According to MS-B86bl, Cd2Hg3Se5 (R3m) has a conventional cell volume (hexagonal axes) of 893.5 Å³ and a number of formula units Z of 3. According to SOGGA11-X, InGa₂Al₃As₆ (No. 156) has a conventional cell volume of 285.5 Å³ and a number of atoms in the cell of 12.